## hexagonal CsMnH3 (space group P63/mmc)
r2SCAN results
formation energy: -0.19 eV per atom

## V5S4 (space group I4/m)
HSE06 results
remark: doubtful: it includes the strain energy of another functional's geometry
formation energy: -1.07 eV per atom